Computed values

We ran r²SCAN on Al3NiRhIrZr3 [P-6, no. 174] and found that its conventional cell volume is 150.8 Å³, its number of atoms in the cell is 9 and its volume per atom is 16.76 Å³.
We ran r²SCAN on AlRu2Ce [Fm-3m, no. 225] and found that its unit cell volume (16 atoms) is 267.8 Å³.
When HfZr3CN3 [Amm2] is calculated with PET-OMat-S (machine-learned potential), the unit cell volume (Z = 2) is 196.0 Å³.
We ran r²SCAN on SnTe3 [P21] and found that its unit cell volume (24 atoms) is 798.7 Å³.